First-principles data

NY<sub>2</sub>Zn (Cmcm) by r²SCAN → unit cell volume 301.0 Å³, number of atoms in the cell 16
HfOS (P4/nmm) by r²SCAN → cell volume 80.07 Å³, number of formula units Z 2, volume per atom 13.35 Å³
wurtzite AlAs (P63mc) by MS2 → volume of the conventional unit cell (4 atoms) 91.90 Å³
In<sub>3</sub>N<sub>8</sub>Sc<sub>5</sub> (Immm) by PET-OMAD-S (machine-learned potential) → conventional cell volume 374.4 Å³, number of formula units Z 2, volume per atom 11.70 Å³
AuH<sub>2</sub>K (R-3m) by r²SCAN+D3(BJ) → cell volume (hexagonal axes) 248.1 Å³, number of atoms in the cell 12, volume per atom 20.67 Å³
Mn<sub>4</sub>TaTi<sub>3</sub> (Fmmm) by r²SCAN → cell volume 850.4 Å³, number of formula units Z 8
GdLiMgN<sub>2</sub> (P3m1) by r²SCAN → volume of the unit cell 61.75 Å³, number of atoms in the cell 5
SrSnS2 (Pm) by r²SCAN+rVV10 → unit cell volume 100.7 Å³, number of atoms in the cell 4